Simulation summary

formula; space group; method; remark; energy of mixing from Sn3CdS4 and Pb3CdS4 in the Pm-3m structure [meV/atom]
tetragonal CdPbSn2S4; P4/mmm; BLYP; doubtful: the cell and its end members may not have kept one structure; 1.851